DFT results

When the cesium mercury fluoride Cs4Hg3F10 (space group No. 139) is calculated with r²SCAN shifted to the HSE06 gap, the n_⊥c (λ = 589 nm) is 1.66 and the index of refraction along c at a wavelength of 589 nm is 1.67. When Bi6O20P4Pb (space group No. 2) is calculated with r²SCAN shifted to the HSE06 gap+SOC, the refractive index for 589 nm light polarised at an angle of 29° to the b-axis is 2.12, the refractive index at 589 nm at 47° to the c axis is 2.17 and the refractive index at 589 nm at 48° to the c axis is 2.18. We ran r²SCAN+rVV10 shifted to the HSE06 gap on Br6La3N (space group No. 61) and found that its refractive index for 589 nm light polarised parallel to the a-axis is 2.16, its index of refraction for b-polarized light (589 nm) is 2.16 and its index of refraction along c at a wavelength of 589 nm is 2.14. When KCoVCl6 (space group C2) is calculated with r²SCAN+U+rVV10 shifted to the HSE06 gap, the refractive index at 589 nm at 18° to the c axis is 1.76, the refractive index at 589 nm in a direction 19° from the a axis is 1.80 and the index of refraction for b-polarized light (589 nm) is 1.81. We ran r²SCAN+rVV10 shifted to the HSE06 gap on Cl5P4S5Ta (space group No. 2) and found that its refractive index at 589 nm in a direction 16° from the a axis is 2.25, its refractive index at 589 nm at 26° to the c axis is 2.36 and its refractive index for 589 nm light polarised at an angle of 12° to the b-axis is 2.47. When the lithium scandium phosphide Li3ScP2 (space group No. 164) is calculated with r²SCAN shifted to the HSE06 gap, the n_⊥c (λ = 589 nm) is 4.34 and the index of refraction along c at a wavelength of 589 nm is 3.85. When C15H16O2S (space group No. 2) is calculated with r²SCAN+rVV10 shifted to the HSE06 gap, the refractive index at 589 nm in a direction 15° from the a axis is 1.60, the refractive index for 589 nm light polarised at an angle of 35° to the b-axis is 2.04 and the refractive index at 589 nm at 40° to the c axis is 2.17. We ran r²SCAN shifted to the HSE06 gap on Ag6O7Si2 (space group No. 4) and found that its refractive index at 589 nm at 22° to the c axis is 2.25, its index of refraction for b-polarized light (589 nm) is 2.25 and its refractive index at 589 nm in a direction 21° from the a axis is 2.32. When LiCrHfSe4 (space group P2/m) is calculated with r²SCAN shifted to the HSE06 gap, the refractive index at 589 nm at 11° to the c axis is 3.06, the index of refraction for b-polarized light (589 nm) is 4.28 and the refractive index at 589 nm in a direction 11° from the a axis is 4.28. We ran r²SCAN shifted to the HSE06 gap on the strontium copper sulfide SrCu2S2 (space group No. 139) and found that its n_⊥c (λ = 589 nm) is 3.01 and its index of refraction along c at a wavelength of 589 nm is 3.08. In experiments on Bi2O3 (P21/c), the refractive index is 2.45 (at 589 nm). When alpha-Bi2O3 is calculated with r²SCAN shifted to the HSE06 gap+SOC, the index of refraction for b-polarized light (589 nm) is 2.51, the refractive index at 589 nm at 8° to the c axis is 2.60 and the RI at 589 nm (almost normal to the bc plane) is 2.67. When the calcium scandium iodide CaSc2I6 (space group No. 2) is calculated with r²SCAN+rVV10 shifted to the HSE06 gap, the refractive index for 589 nm light polarised at an angle of 20° to the b-axis is 2.15, the refractive index at 589 nm in a direction 38° from the a axis is 2.24 and the refractive index at 589 nm at 54° to the c axis is 3.00. When CoLaNaO6W (space group No. 4) is calculated with r²SCAN+U shifted to the HSE06 gap, the refractive index n for 589 nm light polarised almost normal to the a–b plane is 2.18, the index of refraction for b-polarized light (589 nm) is 2.24 and the refractive index at 589 nm in a direction 9° from the a axis is 2.24. When As2KPRb (space group No. 69) is calculated with r²SCAN+rVV10 shifted to the HSE06 gap, the refractive index for 589 nm light polarised parallel to the a-axis is 2.49, the index of refraction for b-polarized light (589 nm) is 1.90 and the index of refraction along c at a wavelength of 589 nm is 2.44. We ran r²SCAN shifted to the HSE06 gap on the lanthanum aluminum americium oxide LaAl2AmO6 (space group No. 44) and found that its refractive index for 589 nm light polarised parallel to the a-axis is 2.09, its index of refraction for b-polarized light (589 nm) is 2.23 and its index of refraction along c at a wavelength of 589 nm is 2.10. When H2I3K3 (space group No. 12) is calculated with r²SCAN+rVV10 shifted to the HSE06 gap, the refractive index at 589 nm at 18° to the c axis is 1.69, the index of refraction for b-polarized light (589 nm) is 1.70 and the refractive index at 589 nm in a direction 29° from the a axis is 1.72.